First-principles data

r2SCAN predicts that KBeCmF<sub>6</sub> in P2<sub>1</sub>/m, monoclinic has a mean Bader charge (K) of 0.92 e, a mean Bader charge (Be) of 1.78 e, a mean Bader charge (Cm) of 2.35 e and a mean Bader charge (F) of -0.84 e. r2SCAN+rVV10 gives C<sub>6</sub>H<sub>4</sub>O<sub>2</sub>NCl (nitrochlorobenzene) in P-1, triclinic a mean Bader charge (C) of 0.49 e, a mean Bader charge (H) of 0.26 e, a mean Bader charge (O) of -1.24 e, a mean Bader charge (N) of -1.29 e and a mean Bader charge (Cl) of -0.23 e. r2SCAN predicts that lithium scandium indium oxide (Li<sub>2</sub>ScInO<sub>4</sub>) in P2/m, monoclinic has a mean Bader charge (Li) of 0.91 e, a mean Bader charge (Sc) of 2.06 e, a mean Bader charge (In) of 1.87 e and a mean Bader charge (O) of -1.44 e. r2SCAN+rVV10 gives C<sub>10</sub>H<sub>16</sub>N<sub>2</sub>O<sub>9</sub>S<sub>3</sub> in P-1, triclinic a mean Bader charge (C) of 0.47 e, a mean Bader charge (H) of 0.11 e, a mean Bader charge (O) of -1.31 e, a mean Bader charge (N) of -1.28 e and a mean Bader charge (S) of 2.63 e. r2SCAN predicts that sodium cerium yttrium sulfide (Na<sub>3</sub>Ce<sub>2</sub>YS<sub>6</sub>) in C2/m, monoclinic has a mean Bader charge (Na) of 0.87 e, a mean Bader charge (Ce) of 1.88 e, a mean Bader charge (Y) of 2.04 e and a mean Bader charge (S) of -1.40 e. r2SCAN predicts that intermetallic YMgAu<sub>2</sub> in P4/mmm, tetragonal has a mean Bader charge (Y) of 1.75 e, a mean Bader charge (Mg) of 1.58 e and a mean Bader charge (Au) of -1.66 e. r2SCAN predicts that Hf4ON in P21/c has a mean Bader charge (Hf) of 0.87 e, a mean Bader charge (O) of -1.50 e and a mean Bader charge (N) of -1.96 e. r2SCAN+rVV10 predicts that Ag2 Ba1 Ge1 S2 Se2 in C2, monoclinic has a mean Bader charge (Ag) of 0.36 e, a mean Bader charge (Ba) of 1.51 e, a mean Bader charge (Ge) of 1.24 e, a mean Bader charge (Se) of -0.80 e and a mean Bader charge (S) of -0.93 e. r2SCAN+rVV10 gives C7H7N2O8Pr in P-1 a mean Bader charge (Pr) of 2.35 e, a mean Bader charge (C) of 1.08 e, a mean Bader charge (O) of -1.27 e, a mean Bader charge (N) of -1.29 e and a mean Bader charge (H) of 0.41 e. r2SCAN predicts that intermetallic Ti<sub>4</sub>Nb<sub>3</sub>Pd in Pmmm, orthorhombic has a mean Bader charge (Ti) of 0.91 e, a mean Bader charge (Nb) of -0.66 e and a mean Bader charge (Pd) of -1.68 e. r2SCAN+rVV10 predicts that C<sub>10</sub>H<sub>20</sub>Cl<sub>2</sub>N<sub>4</sub>Pd in P2<sub>1</sub>/c, monoclinic has a mean Bader charge (N) of -1.27 e, a mean Bader charge (H) of 0.05 e, a mean Bader charge (Pd) of 0.73 e, a mean Bader charge (C) of 0.45 e and a mean Bader charge (Cl) of -0.58 e. r2SCAN gives intermetallic Ta<sub>3</sub>Nb<sub>6</sub>W in P2<sub>1</sub>/m, monoclinic a mean Bader charge (Ta) of -0.10 e, a mean Bader charge (Nb) of 0.20 e and a mean Bader charge (W) of -0.89 e. r2SCAN gives calcium gold arsenide (Ca<sub>2</sub>AuAs<sub>2</sub>) in C2/m, monoclinic a mean Bader charge (Ca) of 1.44 e, a mean Bader charge (Au) of -0.77 e and a mean Bader charge (As) of -1.05 e. r2SCAN predicts that Co2 La2 N1 P2 in C2/m, monoclinic has a mean Bader charge (La) of 1.61 e, a mean Bader charge (Co) of 0.27 e, a mean Bader charge (P) of -1.13 e and a mean Bader charge (N) of -1.52 e. r2SCAN predicts that Co<sub>2</sub>TiMg in Fm-3m has a mean Bader charge (Mg) of 1.56 e, a mean Bader charge (Ti) of 1.24 e and a mean Bader charge (Co) of -1.40 e. r2SCAN predicts that Ba1 Cd1 O12 P4 in P2<sub>1</sub>/c, monoclinic has a mean Bader charge (Ba) of 1.72 e, a mean Bader charge (Cd) of 1.50 e, a mean Bader charge (P) of 3.88 e and a mean Bader charge (O) of -1.56 e.